Calculated properties

Task: estimate the r2SCAN result for AgCo6La12 (Im-3).
Answer: electron count per formula unit in the interstitial region 0.59

Q: What does r2SCAN give for RhMgSm4 (F-43m)?
A: The electron count per formula unit in the interstitial region is 0.10.

Q: What does r2SCAN give for Ca6Al2N (I4/mmm)?
A: The electron count per formula unit in the interstitial region is 0.52.

Task: estimate the r2SCAN result for Sc5Ge3 (I4/mcm).
Answer: electron count per formula unit in the interstitial region 0.31